Calculated properties

WC run on B2 IrAl (Pm-3m) finished: cell volume V (2 atoms) = 26.92 Å³
MACE-MPA-0 (machine-learned potential) run on Ti3Ge2 (P4/mbm) finished: unit cell volume (10 atoms) = 160.2 Å³
DFT (PBEsol) run on SrBiCuS2Te (Cmcm) finished: volume of the unit cell (Z = 4) = 618.8 Å³, volume per atom = 25.78 Å³
PET-OMAD-S (machine-learned potential) run on Mo6PbSn (Pm-3) finished: conventional cell volume = 132.0 Å³, number of formula units Z = 1